Crystal; Symmetry; Case; Theory; Result
zirconium triselenide; #63; -; r²SCAN+D3(BJ); theoretical direct band gap 0.874 eV
CaMn2P2(103); #139; Mn-terminated, with P beneath, from the bulk band edges; DFT-r2SCAN; surface IP 3.64 eV
ML WSSe (Se side down) in contact with Nb2CS2; -; -; r²SCAN+rVV10; "W_ad (unrelaxed) 0.376 J m-2; interlayer distance 3.216 Å; contact work function 5.786 eV; VL shift on addition of the two-dimensional layer 0.155 eV"
Ag3Sn2Si3P6; I-43m; Se on P's site, in the growth that favours it most; r²SCAN with HSE06 band edges; "formation energy in the +1 charge state with the Fermi level at the valence band maximum 0.99 eV; formation energy in the -1 charge state with the Fermi level at the valence band maximum 1.76 eV"